MACE-MPA-0+D3(BJ) (machine-learned potential) run on AgSe₂TaO₇ (space group Cmcm) finished: cell volume (Z = 4) = 627.4 Å³, volume per atom = 14.26 Å³
DFT (PBEsol) run on AlInMg (space group P4/nmm) finished: cell volume = 125.2 Å³, number of atoms in the cell = 6, volume per atom = 20.87 Å³
r2SCAN meta-GGA run on CaPd2Zn9 (space group I41/amd) finished: cell volume = 758.4 Å³, number of formula units Z = 4
DFT (PBE) run on hexagonal diamond Si (space group P63/mmc) finished: cell volume = 82.02 Å³, number of atoms in the cell = 4
r2SCAN meta-GGA run on YSrLiS₃ (space group Cmcm) finished: cell volume = 535.2 Å³, number of formula units Z = 4
r2SCAN meta-GGA run on Sn₂MgSb₂ (space group Cmc2₁) finished: cell volume = 586.3 Å³, number of formula units Z = 4
DFT (PBEsol) run on BiCuCs₂Br₆ (space group Fm-3m) finished: cell volume (40 atoms) = 1302 Å³
DFT (PBEsol) run on CaSe₂ (space group C2/c) finished: cell volume (12 atoms) = 297.7 Å³
PET-OMat-S (machine-learned potential) run on WCuBa₂Se₆ (space group I4/m) finished: cell volume (Z = 2) = 532.0 Å³, volume per atom = 26.60 Å³
r2SCAN+rVV10 run on SrWS4 (space group I-42m) finished: cell volume (12 atoms) = 330.6 Å³, volume per atom = 27.55 Å³
DFT-LDA run on Co4SSe3 (space group Pmn21) finished: cell volume = 240.6 Å³, number of formula units Z = 2
r2SCAN+U run on HgMoF6 (space group R-3) finished: cell volume (hexagonal axes, 24 atoms) = 360.0 Å³
DFT (PBEsol) run on ScTlSSe (space group P-6m2) finished: cell volume (Z = 2) = 188.0 Å³
SevenNet-l3i5 (machine-learned potential) run on Hg₆SSe₅ (space group R3) finished: cell volume (hexagonal axes) = 1089 Å³, number of atoms in the cell = 36
mBEEF run on CuPtSr (space group P-6m2) finished: cell volume = 67.57 Å³, number of formula units Z = 1, volume per atom = 22.52 Å³
PET-OMat-S (machine-learned potential) run on MgIr₃N (space group Pm-3m) finished: cell volume = 69.11 Å³, number of formula units Z = 1, volume per atom = 13.82 Å³
RPBE+U run on gamma-copper(I) iodide (space group F-43m) finished: cell volume (8 atoms) = 243.2 Å³
rev-vdW-DF2 run on ZrVS₂Se₂ (space group C2/m) finished: cell volume = 251.9 Å³, number of atoms in the cell = 12
r2SCAN+D3(BJ) run on GaYSc₂N₄ (space group R3m) finished: cell volume (hexagonal axes, Z = 3) = 276.8 Å³
DFT (PBE) run on WNbAlN3 (space group P-6) finished: cell volume = 65.18 Å³, number of atoms in the cell = 6, volume per atom = 10.86 Å³
r2SCAN meta-GGA run on AgCuC2 (space group C2/m) finished: cell volume = 92.73 Å³, number of formula units Z = 2
DFT (PBEsol) run on Ca3MnGa3Ge2 (space group P-62m) finished: cell volume (Z = 1) = 177.7 Å³
DFT-LDA run on ordered Mg₀.₅Cd₀.₅Se (space group Pmmn) finished: cell volume (8 atoms) = 166.5 Å³
r2SCAN meta-GGA run on AlInSr (space group Pnma) finished: cell volume = 328.1 Å³, number of formula units Z = 4, volume per atom = 27.34 Å³